Simulation summary

We ran r2SCAN+rVV10 on Y3MgC3 (Pmma) and found that its bulk modulus is 72 GPa.
When ScSi (Pnma) is calculated with r²SCAN, the bulk modulus is 107 GPa.
When Zn3PtMg (P21/m) is calculated with r²SCAN, the bulk modulus is 90 GPa.
We ran r²SCAN on AgRhF4 (C2/c) and found that its bulk modulus is 40 GPa.
We ran MACE-MPA-0 (machine-learned potential) on Hf5TeSe7 (Cm) and found that its bulk modulus is 54 GPa.
We ran r²SCAN on Zn2Cu2CaBa (P-3m1) and found that its bulk modulus is 42 GPa.
When ordered Mg0.5Cd0.5Te (P-4m2) is calculated with r2SCAN+rVV10, the bulk modulus is 40 GPa.
In experiments on KF (Fm-3m), the bulk modulus is 30.5 GPa (rocksalt, 293 K). We ran PET-MAD, Reuss's bound at 300 K, on a structure that the potential relaxed and DFT didn't on carobbiite (KF) and found that its bulk modulus is 32 GPa.
When Y12Zn6Sn (Im-3) is calculated with r²SCAN, the bulk modulus is 54 GPa.
When Au5Cu4Ta (P4/mmm) is calculated with r²SCAN, the bulk modulus is 166 GPa.
When YInNa2I6 (R3) is calculated with GGA-PBEsol, the bulk modulus is 14 GPa.
We ran r²SCAN on RuW4Ta5 (P4/mmm) and found that its bulk modulus is 263 GPa.